{"compound": "Cmcm Hf3AlN (021)/P3_221 SiO2 (10-10), fit 2", "method": "r²SCAN+rVV10 with HSE06 band edges", "remark": "this method failed a lab check: a barrier's change between two metals on one substrate", "electron barrier [eV]": 2.45, "hole barrier [eV]": 5.41}
{"compound": "Rb-Na-Hg compound RbNa6Hg4", "space_group": "P-6m2, #187", "method": "r²SCAN", "colour CIELAB (L*)": 89, "colour CIELAB (a*)": -1, "colour CIELAB (b*)": 4, "colour CIELAB (C*)": 4}